Computed values

NiAl$_{5}$ (#140) by DFT (r2SCAN) → plasma frequency 4.37 eV, rms Fermi velocity 7.06 ×10⁵ m/s, resistivity times mean free path 19.2 ×10⁻¹⁶ Ω m², lowest plasma frequency 3.85 eV, highest plasma frequency 5.25 eV, resistivity times mean free path along best axis 13.7 ×10⁻¹⁶ Ω m²
Pd$_{5}$Bi (#12) by DFT (r2SCAN) → states at the Fermi level per eV per atom of its element (Pd 4d) 0.39, states at the Fermi level per eV per atom of its element (Bi 6s) 0.052, states at the Fermi level per eV per atom of its element (Bi 6p) 0.34
HfZrS$_{2}$Se$_{2}$ (#8), +2% uniaxial strain along [010] by HSE06+D3 → lowest optical phonon at the zone centre (negative if imaginary) 61.59 cm⁻¹
Cs$_{2}$CaCl$_{3}$F (#71) by r2SCAN+rVV10 → quadrupole coupling size (Ca) 4.71 MHz, highest NQR line (Ca) 1.01 MHz, field gradient Vzz (F) 1.33 ×10²¹ V/m², field gradient's asymmetry (F) 0.32
KCeCuTe$_{4}$ (#129) by r2SCAN+rVV10 → log moment slope with log volume 0.19, hydrostatic bulk modulus 33.4 GPa
Ca2RuZn6 (P-3m1) by DFT (r2SCAN) (remark: metallic, and in good metals electrons carry most of the heat) → electronic thermal conductivity by Wiedemann Franz at 300 K 19 W/(m K), bulk over shear modulus 2.45, longitudinal sound speed 4.28 km/s, transverse sound speed 2.20 km/s, mean sound speed 2.46 km/s, Debye temperature 280 K, minimum lattice thermal conductivity 0.70 W/(m K)
alpha-MgCl2 (R-3m) by r2SCAN+rVV10 → bulk modulus 24 GPa
CoV (#221), +0.5% uniaxial strain along [110] by PBEsol+SOC → density of states within about 0.2 eV of the Fermi level 1.085 states/eV per atom, largest spin moment on one atom 1.175 μB, largest orbital moment on one atom, in size 0.037 μB